## S3ScY (space group R3c, No. 161)
DFT (r2SCAN) results
volume of the conventional unit cell (hexagonal axes): 692.5 Å³
number of atoms in the cell: 30

## CsLaO6Ti2 (space group P4/mmm, No. 123)
DFT (r2SCAN) results
cell volume: 126.4 Å³
number of formula units Z: 1

## Ti4CN3 (space group Cmmm)
DFT-PBEsol results
unit cell volume: 151.0 Å³
number of atoms in the cell: 16

## CdPbS2 (space group P4/mmm, No. 123)
MS-PBEl results
conventional cell volume: 95.66 Å³
number of atoms in the cell: 4

## Fr6OTe2 (space group P-3m1, No. 164)
r2SCAN+rVV10 results
unit cell volume (Z = 1): 395.6 Å³
volume per atom: 43.96 Å³

## TiVCoRuAs2 (space group P21/m)
DFT (r2SCAN) results
volume of the unit cell: 167.2 Å³
number of formula units Z: 2

## NaSc(CO3)2 (space group R-3)
hybrid DFT (HSE06) results
unit cell volume (hexagonal axes, 30 atoms): 337.8 Å³

## calcium gadolinium oxoborate (Ca4GdO(BO3)3) (space group Cm, No. 8)
r2SCAN+D4 results
unit cell volume (36 atoms): 446.8 Å³

## C2NbW (space group P4/mmm, No. 123)
DFT-PBEsol results
conventional cell volume (Z = 1): 42.39 Å³

## half-Heusler CoSnTa
r2SCAN+rVV10 results
unit cell volume (12 atoms): 205.6 Å³

## Ba2SnIn (space group Cm)
PET-MAD-S 1.6 (machine-learned potential) results
cell volume (8 atoms): 367.0 Å³

## FLa2NO2 (space group C2/m, No. 12)
DFT (r2SCAN) results
unit cell volume: 420.0 Å³
number of atoms in the cell: 24
volume per atom: 17.50 Å³